Computed values

Compound & Space group & Method & m* of holes parallel to the (001) plane [m0] & Effective hole mass along the crystallographic c axis [m0] \\
\hline
InSb3F18 & P-3c1, trigonal & r²SCAN+rVV10 & 14 & 25 \\